Calculated properties

Sb<sub>8</sub>S<sub>3</sub> (space group R-3m) by rev-vdW-DF2 -> magnetic moment 0.00 μ_B/atom
intermetallic MgTi<sub>5</sub>Pd<sub>6</sub> (space group Immm) by r²SCAN -> magnetic moment 0.00 μ_B/atom
MgFeP<sub>4</sub>O<sub>12</sub> (space group C2/c) by r²SCAN+U -> magnetic moment 0.00 μ_B/atom
bismuth oxide (Bi<sub>2</sub>O<sub>3</sub>) (space group Fd-3m) by r²SCAN -> magnetic moment 0.00 μ_B/atom